Within r²SCAN, orthorhombic Mg3MnO4 (Pmmm, No. 47) is found to have a net moment per formula unit of 0.00 μB.
Within r²SCAN, Lu2SF4 (P4/mbm) is found to have a net moment per formula unit of 0.00 μB.
Mn2CoGe (P4/mmm) was studied in optPBE-vdW, where its net moment per formula unit equals 5.34 μB.
Within PBEsol, hexagonal MnNiGa (P6_3/mmc, No. 194) is found to have a net moment per formula unit of 3.16 μB.
Within r2SCAN+rVV10, trigonal Nd2BiO2 (P-3m1, No. 164) (remark: 4f moments left out) is found to have a net moment per formula unit of 0.00 μB.
Within r²SCAN, Na5LiO2Se (P4/mmm) is found to have a net moment per formula unit of 0.00 μB.
CsCl-type NdCd was studied in LDA, where its net moment per formula unit equals 4.04 μB.
Within r²SCAN, tetragonal V2Si (I4/mcm, No. 140) (remark: the magnetic order is undecided) is found to have a net moment per formula unit of 0.59 μB.